Computed values

tetragonal AlZn2CuS4 in No. 121 / DFT (PBEsol) / unit-cell volume (Z = 2): 298.0 Å³ / volume per atom: 18.63 Å³